Simulation summary

Calculations on BiSc6InN8 (No. 12) with PBEsol yield a volume of the conventional unit cell of 384.6 Å³, a number of formula units Z of 2 and a volume per atom of 12.02 Å³.
Calculations on Sr2GaNbO6 (No. 87) with r2SCAN yield a volume of the conventional unit cell (20 atoms) of 245.2 Å³ and a volume per atom of 12.26 Å³.
With r2SCAN, we obtain for smithsonite (zinc carbonate) (No. 167) a volume of the conventional unit cell (hexagonal axes) of 280.2 Å³ and a number of atoms in the cell of 30.
Calculations on Ti3P-type Ta3Ge with r2SCAN yield a volume of the conventional unit cell of 552.0 Å³, a number of formula units Z of 8 and a volume per atom of 17.25 Å³.
With r2SCAN, we obtain for BaPd (No. 221) a volume of the conventional unit cell (2 atoms) of 58.00 Å³.
With r2SCAN, we obtain for GeSiO4 (Cmmm) a volume of the conventional unit cell of 102.6 Å³ and a number of atoms in the cell of 12.
With WC, we obtain for ScInN2 (No. 123) a volume of the conventional unit cell of 48.38 Å³ and a number of formula units Z of 1.
With PET-OMAD-S (machine-learned potential), we obtain for CaCd2Zn2S5 (R3m) a volume of the conventional unit cell (hexagonal axes, 30 atoms) of 700.8 Å³ and a volume per atom of 23.36 Å³.
With r2SCAN, we obtain for Zr7WNi8As8 (No. 6) a volume of the conventional unit cell (Z = 1) of 361.2 Å³.
Calculations on Ag3CuCl2Br2 (No. 166) with PBE yield a volume of the conventional unit cell (hexagonal axes) of 528.8 Å³ and a number of formula units Z of 3.
With r2SCAN, we obtain for Cu2TeBr (No. 122) a volume of the conventional unit cell (Z = 4) of 388.2 Å³.
With PBE+U, we obtain for Mn4GaAlO7 (No. 194) a volume of the conventional unit cell of 323.2 Å³, a number of atoms in the cell of 26 and a volume per atom of 12.43 Å³.